With DFT (r2SCAN), we obtain for ZnCu$_5$Pt$_2$ (No. 55) a plasma frequency of 5.77 eV, a Fermi velocity v$_F$ (rms) of 8.81 ×10⁵ m/s, a ρ$_0$ × λ of 13.6 ×10⁻¹⁶ Ω m², a minimum unscreened plasma frequency of 5.60 eV, a maximum plasma energy ħω_p of 5.94 eV and a ρλ along the most favorable axis of 12.8 ×10⁻¹⁶ Ω m².